{"compound": "CaU3N6", "space_group": "P-3m1", "method": "DFT-r2SCAN", "cell volume (Z = 1) [Å³]": 135.5}
{"compound": "CdPO2Cl", "space_group": "P21/m", "method": "r²SCAN+D4", "cell volume [Å³]": 160.9, "number of atoms in the cell": 10}
{"compound": "ReB3", "space_group": "R-3m", "method": "MACE-MPA-0 (machine-learned potential)", "cell volume (hexagonal axes) [Å³]": 214.3, "number of formula units Z": 6}
{"compound": "CuGe3Te4", "space_group": "Cmmm", "method": "DFT-PBE", "cell volume (16 atoms) [Å³]": 402.4}
{"compound": "silica", "space_group": "Ima2", "method": "DFT-PBEsol", "cell volume [Å³]": 434.2, "number of formula units Z": 8}
{"compound": "Ba3FeSb2O6", "space_group": "C2/m", "method": "r²SCAN+U", "cell volume (24 atoms) [Å³]": 417.4}
{"compound": "LiNaAl2S4", "space_group": "I-4", "method": "revTPSS", "cell volume [Å³]": 343.9, "number of formula units Z": 2}
{"compound": "MgHg2Zn3Te6", "space_group": "Cm", "method": "DFT-PBEsol", "cell volume [Å³]": 743.7, "number of atoms in the cell": 24}
{"compound": "VNb3", "space_group": "Fm-3m", "method": "MACE-MPA-0 (machine-learned potential)", "cell volume [Å³]": 274.6, "number of atoms in the cell": 16, "volume per atom [Å³]": 17.16}
{"compound": "B2 MgAg", "space_group": "Pm-3m", "method": "DFT-r2SCAN", "cell volume [Å³]": 36.06, "number of formula units Z": 1}
{"compound": "HfAuGa", "space_group": "P63mc", "method": "DFT-r2SCAN", "cell volume (Z = 2) [Å³]": 109.0, "volume per atom [Å³]": 18.16}
{"compound": "Ca3Al2Ge4", "space_group": "C2/m", "method": "DFT-r2SCAN", "cell volume [Å³]": 399.1, "number of formula units Z": 2}
{"compound": "YIrCoSi2", "space_group": "I-4m2", "method": "PET-OMat-S (machine-learned potential)", "cell volume (Z = 2) [Å³]": 157.2}
{"compound": "Hg3TeS2", "space_group": "Cc", "method": "r²SCAN+rVV10", "cell volume (24 atoms) [Å³]": 680.4}
{"compound": "Hg2Ge2As3P", "space_group": "C2", "method": "DFT-r2SCAN", "cell volume [Å³]": 393.8, "number of formula units Z": 2, "volume per atom [Å³]": 24.61}
{"compound": "Ag2SiO3", "space_group": "P212121", "method": "r²SCAN+rVV10", "cell volume (24 atoms) [Å³]": 317.0}
{"compound": "In5SnSb2AsTe", "space_group": "P1", "method": "BEEF-vdW", "cell volume [Å³]": 366.0, "number of atoms in the cell": 10}
{"compound": "SrTa2S4", "space_group": "Imm2", "method": "DFT-r2SCAN", "cell volume [Å³]": 294.8, "number of formula units Z": 2}
{"compound": "Mo5SiP4", "space_group": "P-6m2", "method": "DFT-r2SCAN", "cell volume (10 atoms) [Å³]": 145.0}
{"compound": "bismuth selenochloride", "space_group": "Pnma", "method": "PBE+D3(BJ)", "cell volume [Å³]": 328.9, "number of atoms in the cell": 12, "volume per atom [Å³]": 27.41}
{"compound": "W2TcCo2Si", "space_group": "Cmcm", "method": "DFT-r2SCAN", "cell volume [Å³]": 306.0, "number of atoms in the cell": 24}
{"compound": "U(BH4)3", "space_group": "Fm-3c", "method": "DFT-r2SCAN", "cell volume (Z = 8) [Å³]": 1467}
{"compound": "Tl2WO6", "space_group": "P2/c", "method": "DFT-r2SCAN", "cell volume [Å³]": 473.0, "number of formula units Z": 4}
{"compound": "HfH", "space_group": "R3m", "method": "DFT-r2SCAN", "cell volume (hexagonal axes, Z = 24) [Å³]": 586.1}
{"compound": "Pb2V2O5(SeO3)2", "space_group": "P-1", "method": "optB86b-vdW", "cell volume (34 atoms) [Å³]": 477.0}
{"compound": "rutile manganese(II) fluoride", "method": "BLYP", "cell volume (6 atoms) [Å³]": 82.80}
{"compound": "Li4Ag2In", "space_group": "Cmmm", "method": "DFT-PBEsol", "cell volume [Å³]": 259.8, "number of atoms in the cell": 14}
{"compound": "CrSi2O5", "space_group": "C2/m", "method": "r²SCAN+U+rVV10", "cell volume (32 atoms) [Å³]": 464.0, "volume per atom [Å³]": 14.50}
{"compound": "ZrAu3", "space_group": "P63/mmc", "method": "EAM (force field)", "cell volume (8 atoms) [Å³]": 153.8, "volume per atom [Å³]": 19.23}
{"compound": "RbZr4Br5", "space_group": "P21/m", "method": "DFT-r2SCAN", "cell volume (Z = 2) [Å³]": 608.4, "volume per atom [Å³]": 30.42}
{"compound": "C15 LaNi2", "space_group": "Fd-3m", "method": "DFT-PBEsol", "cell volume (Z = 8) [Å³]": 378.4}
{"compound": "Ti2MnCdC", "space_group": "P4/mmm", "method": "DFT-r2SCAN", "remark": "doubtful: a missing or small moment may come from starting with too little spin, or none", "cell volume (5 atoms) [Å³]": 68.50}